Calculated properties

PbSeSnTe [R3m, rhombohedral] by DFT-PBEsol -> unit cell volume (hexagonal axes, 12 atoms) 356.5 Å³
HfPbSe₃ [Pm3̄m, cubic] by DFT-HSE06 -> unit cell volume (5 atoms) 137.1 Å³
BaZn [Pm3̄m, cubic] by DFT-PBE -> unit cell volume (Z = 1) 71.06 Å³, volume per atom 35.53 Å³
In₂N₄ScY [I4̄m2, tetragonal] by DFT-PBEsol -> unit cell volume (16 atoms) 203.1 Å³
Bi3Te2Se [P3m1] by PBE+D3(BJ) -> unit cell volume (Z = 2) 384.3 Å³
Al₂CuV [P4/mmm, tetragonal] by PET-OMAD-S (machine-learned potential) -> unit cell volume 53.50 Å³, number of formula units Z 1
B2 ScRu [Pm-3m] by SevenNet-l3i5 (machine-learned potential) -> unit cell volume (2 atoms) 33.21 Å³
AsBrHg₃S₄ [P6₃mc, hexagonal] by optB86b-vdW -> unit cell volume (18 atoms) 453.1 Å³
NbPd₄Ta [Cmmm, orthorhombic] by DFT-PBEsol -> unit cell volume 186.6 Å³, number of formula units Z 2, volume per atom 15.55 Å³
AuGa₅Ti₆ [Immm, orthorhombic] by DFT-r2SCAN -> unit cell volume (24 atoms) 377.5 Å³
CsPmGeBr6 [P312] by r2SCAN+rVV10 -> unit cell volume (9 atoms) 360.8 Å³
Ag₂GeHgSe₂Te₂ [C2, monoclinic] by r2SCAN+rVV10 -> unit cell volume (16 atoms) 453.3 Å³